LaNiC2 [Cc] / r²SCAN / (ρλ)_max (worst transport axis): 32.6 ×10⁻¹⁶ Ω m²
SrGe4O9 [P321] / an estimate of Ce³⁺'s light (r2SCAN+U ΔSCF and a learned potential's force constants, scaled to measurement) / estimated Ce³⁺ 5d→4f emission energy: 3.81 eV
SrRhSi2(1 0 -1) [P21/m] / r²SCAN / specific surface energy: 1.1 J/m²
Cu12ZrV4Se16 [I-43m] / r²SCAN / K0: 38 GPa
CaMg(AsO4)F [C2/c] / HSE / calculated Eg^dir: 6.32 eV / calculated electronic band gap Eg with SOC included: 6.32 eV
LaMnAgSi2 [I-4m2] / r2SCAN with spin–orbit coupling / magnetocrystalline anisotropy constant: -0.41 MJ/m³ / MCA energy: -0.25 meV per magnetic atom / spin magnetization: 0.48 T
KAsTeO6 [P312] / r²SCAN / E_above_hull: 0.0 meV/atom / cohesion energy: 3.97 eV/atom / crystal density: 4.25 g/cm³ / formation energy with SOC: -1.401 eV/atom
Pt2AuAl2 [P4/mbm] / r²SCAN / average interband ε₂ between 800 and 2500 nm: 27
swedenborgite NaBe4SbO7, mobile holes (h⁺) / r2SCAN with spin–orbit coupling / 900 K Seebeck coefficient when doped to 1e+18 carriers per cubic centimeter: 854 uV/K / 900 K Seebeck coefficient when doped to 1e+19 carriers per cubic centimeter: 656 uV/K / 900 K Seebeck coefficient when doped to 1e+20 carriers per cubic centimeter: 457 uV/K / 900 K Seebeck coefficient when doped to 1e+21 carriers per cubic centimeter: 259 uV/K
Ta4FeP [P4/mcc] / SevenNet-l3i5 (machine-learned potential) / atomic volume: 16 Å³ per atom
SrAc2H4S2 [I4/mmm], at T = 600 K / r²SCAN / median mean free path Λ of thermal energy carriers: 23 nm / κ-weighted median phonon speed: 2.2 km/s / median relaxation time of heat-carrying phonons: 9.8 ps
film of TaSi2(0001) [P6422] on NbB2(0001) [P6/mmm] / r2SCAN+rVV10 / ideal work of separation: 5.22 J/m² / shortest interatomic distance across the interface: 2.49 Å / Φ(TaSi2) − Φ(NbB2): -0.31 eV
Ba6BiSb2Br3 [C2/m] / DD-RSH-CAM / calculated band gap: 1.8 eV
Ca8Ni2Ag [P-1] / r²SCAN / C45: -3.6 GPa / C46: -1.2 GPa / C56: -2.8 GPa
SrFe(AsO4)2 [C2/m] / r2SCAN+U / maximum spin moment within an atomic sphere: 3.38 μB
CoMn2O4 [I41/amd] / r2SCAN+U / average on-site harmonic force constant for cobalt: 181 N/m / average on-site harmonic force constant for manganese: 323 N/m / average on-site harmonic force constant for oxygen: 207 N/m
Cmcm Pd3S(001) on Pmc21 AlGaN2(100) [wurtzite (11-20)] / r2SCAN+rVV10 / shortest interatomic distance across the interface: 2.14 Å
K4InIBr4 [I4/m] / GGA-PBEsol / K0: 16 GPa
ordered Ba0.5Ca0.5N6 [Pm] / r2SCAN+SOC / effective mass of electrons: 1.93 m₀
CsInSe2 [C2/c] / rSCAN / calculated band gap: 2.5 eV [experiment: CsInSe2 (phase not stated): band gap 2.81 eV]
InSn2Te3 [P-3m1] / r2SCAN+rVV10 / modulus of rigidity (G): 21 GPa / Young's modulus E: 55 GPa
Na3In2Hf4N8F [R-3m] / HSE / magnetic moment: 0.0 μ_B/atom
HfV4Mn5 [P4/mmm] / r²SCAN / reflectance dip wavelength: 520 nm / reflectivity at the bottom of the spectral dip: 46 %
YFeSi [P4/nmm] / r²SCAN / atomic volume: 18 Å³ per atom